Simulation summary

Ti3MnCo4 (R-3m) by r²SCAN -> energy above hull 0.0 meV/atom, cohesive energy 4.93 eV/atom, states at Fermi level 0.40 per eV per atom, unenhanced Sommerfeld coefficient 7.52 mJ/(mol K²), density 6.97 g/cm³
Os2CeLaP2O2 (P4mm, tetragonal) by r²SCAN -> energy above hull 0.0 meV/atom, cohesive energy 6.66 eV/atom, states at Fermi level 0.54 per eV per atom, unenhanced Sommerfeld coefficient 10.16 mJ/(mol K²), density 9.23 g/cm³, formation energy with spin-orbit coupling -2.066 eV/atom
ZrPa8S17 (C2/m, monoclinic) by r²SCAN -> energy above hull 0.0 meV/atom, cohesive energy 6.03 eV/atom, states at Fermi level 0.66 per eV per atom, unenhanced Sommerfeld coefficient 40.3 mJ/(mol K²), density 6.93 g/cm³, formation energy with spin-orbit coupling -1.917 eV/atom
quadruple perovskite CaCu3Fe4O12 (Im-3) by r2SCAN+U -> energy above hull 50 meV/atom, states at Fermi level 0.10 per eV per atom, unenhanced Sommerfeld coefficient 4.4 mJ/(mol K²), density 5.41 g/cm³
Sr2SnGe3 (Pnma) by r²SCAN -> energy above hull 65 meV/atom, cohesive energy 3.60 eV/atom, states at Fermi level 0.26 per eV per atom, unenhanced Sommerfeld coefficient 3.60 mJ/(mol K²), density 5.19 g/cm³, formation energy with spin-orbit coupling -0.515 eV/atom
Cu4PdY (P-6m2, hexagonal) by r²SCAN -> energy above hull 28 meV/atom, cohesive energy 4.29 eV/atom, states at Fermi level 0.53 per eV per atom, unenhanced Sommerfeld coefficient 7.50 mJ/(mol K²), density 8.19 g/cm³
Zr2VZnN (P4/mmm) by r²SCAN -> energy above hull 45 meV/atom, cohesive energy 5.36 eV/atom, states at Fermi level 0.16 per eV per atom, unenhanced Sommerfeld coefficient 1.85 mJ/(mol K²), density 6.61 g/cm³
GaRuNi6 (Fmmm, orthorhombic) by r²SCAN -> energy above hull 83 meV/atom, cohesive energy 4.69 eV/atom, states at Fermi level 0.88 per eV per atom, unenhanced Sommerfeld coefficient 16.64 mJ/(mol K²), density 9.58 g/cm³